Computed values

γ-AlTi [P4/mmm] by PBEsol+DMFT => electronic heat capacity coefficient γ 5.786 mJ/(mol K²)
GaRh$_3$Sc$_2$ [P$\bar{3}$m1] by PBEsol+DMFT => electronic heat capacity coefficient γ 1.746 mJ/(mol K²)
CuSr$_2$O$_4$ [I4/mmm], under an applied pressure of 16 GPa by PBEsol+DMFT => electronic heat capacity coefficient γ 1.981 mJ/(mol K²)
Ga$_2$Co$_2$LaB [P4/mmm] by PBEsol+DMFT => electronic heat capacity coefficient γ 31.896 mJ/(mol K²)
Ru$_4$YSi$_6$ [I$\bar{4}$2m], under uniaxial strain of -4.5% in the [110] direction by PBEsol+DMFT => electronic heat capacity coefficient γ 15.39 mJ/(mol K²)
Cu$_2$LuO$_4$ [I4$_1$/a] by PBEsol+DMFT => electronic heat capacity coefficient γ 21.140 mJ/(mol K²)
Sn$_2$Co$_4$LuLa$_3$ [Amm2] by PBEsol+DMFT => electronic heat capacity coefficient γ 33.66 mJ/(mol K²)
MgYNi4 [F-43m] by PBEsol+DMFT => electronic heat capacity coefficient γ 14.310 mJ/(mol K²)
VMoC$_2$ [P6$_3$/mmc] by PBEsol+DMFT => electronic heat capacity coefficient γ 11.064 mJ/(mol K²)
AuTaTiC [R3m] by PBEsol+DMFT => electronic heat capacity coefficient γ 2.976 mJ/(mol K²)
NiFeP [P$\bar{6}$2m] by PBEsol+DMFT => electronic heat capacity coefficient γ 33.78 mJ/(mol K²)
BeCu4S5 [R3m], -0.5% biaxial strain in the (11-20) plane by PBEsol+DMFT => electronic heat capacity coefficient γ 14.81 mJ/(mol K²)